Simulation summary

| Crystal | Space group | Functional | Result |
|---|---|---|---|
| CdAlS2 | C2/m | r2SCAN+D4 | unit-cell volume (Z = 4) 391.5 Å³ |
| C13H10BrN5O8 | P1 | r2SCAN+rVV10 | unit-cell volume (37 atoms) 384.4 Å³; volume per atom 10.39 Å³ |